DFT results

[r²SCAN+rVV10 shifted to the HSE06 gap] tetragonal BaLa2MnSe5 [I4/mcm, tetragonal]: refractive index at 589 nm (across c) = 3.06, refractive index at 589 nm (along c) = 3.08
[r²SCAN+rVV10] ZnGe2Cl6 [C2/c]: hole mass (along c) = 0.57 m_e, hole mass (normal to the bc plane) = 2.3 m_e, hole mass (along b) = 3.0 m_e
[r²SCAN+rVV10] rhombohedral NbTe2 (niobium ditelluride) [R3m, rhombohedral]: calculated layer band gap = 0.10 eV, calculated layer least direct gap within one spin = 0.71 eV, calculated layer band gap with spin-orbit coupling = 0.00 eV
[r²SCAN] GeNb3S6 [P6322]: nearest neighbours (Nb–S) = 2.48 Å, nearest neighbours (Ge–S) = 2.66 Å